r²SCAN gives La2Ir3Si (R-3m) an electrons per atom (filled shells, La 5d) of 2.3, a band centre from the Fermi level (filled shells, La 5d) of -3.17 eV, an electrons per atom (filled shells, La 4f) of 0.3, a band centre from the Fermi level (filled shells, La 4f) of -2.15 eV, an electrons per atom (filled shells, Ir 5d) of 8.0 and a band centre from the Fermi level (filled shells, Ir 5d) of -2.78 eV.
r²SCAN predicts that SnTe3O8 (Ia-3) has an electrons per atom (filled shells, Sn 5s) of 0.6, a band centre from the valence band top (filled shells, Sn 5s) of -6.87 eV, an electrons per atom (filled shells, Sn 5p) of 0.9, a band centre from the valence band top (filled shells, Sn 5p) of -4.29 eV, an electrons per atom (filled shells, Te 5s) of 1.4 and a band centre from the valence band top (filled shells, Te 5s) of -7.83 eV.